First-principles data

Calculations on AlP(111)B deposited on AlAs(111)A, fit 3 with r2SCAN+rVV10 yield a reversible work per unit area to separate the interface into two free surfaces of 2.46 J/m2, a distance between the closest film and substrate atoms of 2.37 Å and an interface dipole barrier of 0.25 eV.

Calculations on P-6m2 NbN(10-11) on Pnma Ni2Si(101) with r2SCAN+rVV10 yield a work per unit area to separate the interface into two free surfaces of 3.96 J/m2, a shortest nearest-neighbor distance across the interface of 2.10 Å and a ΔΦ (NbN relative to Ni$_{2}$Si) of -0.784 eV.